Simulation summary

Compound & Symmetry & Theory & Result \\
\hline
orthorhombic Ru$_{3}$CoAl$_{4}$ & Cmmm & r2SCAN-L & conventional cell volume 206.8 Å³; number of atoms in the cell 16; volume per atom 12.93 Å³ \\
tetragonal LaNbO$_{4}$ & I4$_{1}$/a & optB88-vdW & volume of the unit cell (24 atoms) 342.5 Å³; volume per atom 14.27 Å³ \\
B2 TlBr & - & HSEsol & volume of the unit cell 60.78 Å³; number of atoms in the cell 2 \\
cubic Na$_{2}$CaAs & F-43m & r2SCAN+rVV10 & volume of the unit cell 386.9 Å³; number of formula units Z 4 \\
orthorhombic TcAl$_{2}$ & Immm & r²SCAN & volume of the unit cell (6 atoms) 85.62 Å³ \\
cubic Ga$_{4}$PN$_{3}$ & P-43m & LDA & volume of the conventional unit cell 105.2 Å³; number of atoms in the cell 8 \\
monoclinic GdLaP$_{10}$ & P2$_{1}$/m & PBE+U & unit-cell volume (24 atoms) 518.9 Å³; volume per atom 21.62 Å³ \\
tetragonal CdZnSe$_{2}$ & P-4m2 & HSE06+D3 & conventional cell volume 99.16 Å³; number of formula units Z 1 \\
cubic AuGaSi & F-43m & PET-OMat-S (machine-learned potential) & unit cell volume 226.6 Å³; number of atoms in the cell 12; volume per atom 18.88 Å³ \\
orthorhombic TiSi & Cmmm & GGA-PBEsol & volume of the conventional unit cell 56.45 Å³; number of atoms in the cell 4 \\
tetragonal CaYNO & P4/mmm & HSE & unit-cell volume 56.89 Å³; number of atoms in the cell 4; volume per atom 14.22 Å³ \\
monoclinic Hf$_{2}$ZrPt$_{2}$Se$_{10}$ & Cm & HSE06+D3 & cell volume V (30 atoms) 733.6 Å³; volume per atom 24.45 Å³ \\